We ran PBEsol on As4Au2Ba3Zn2 (P-3m1, No. 164) and found that its volume of the conventional unit cell (Z = 1) is 279.2 Å³.

We ran MACE-MPA-0 (machine-learned potential) on V3MoC4 (Imma) and found that its volume of the conventional unit cell is 300.0 Å³ and its number of atoms in the cell is 32.

When Mg2AuAg (Fm-3m) is calculated with PBEsol, the volume of the conventional unit cell is 278.4 Å³, the number of atoms in the cell is 16 and the volume per atom is 17.40 Å³.

When ordered Al0.5In0.5Sc (Pmmm, No. 47) is calculated with WC, the volume of the conventional unit cell is 80.93 Å³ and the number of atoms in the cell is 4.